When PtS$_2$(0001) [P-3m1] with a CdCN$_2$(11-20) [R-3m] overlayer is calculated with r²SCAN+rVV10 with HSE06 band edges, the valence band discontinuity ΔE$_v$ (positive if higher in the film) is 0.36 eV and the conduction band discontinuity ΔE$_c$ (positive if higher in the film) is 2.76 eV.
When CoAg6Al2 (space group I4/mmm) is calculated with DFT (r2SCAN), the V/N is 15.7 Å3/atom.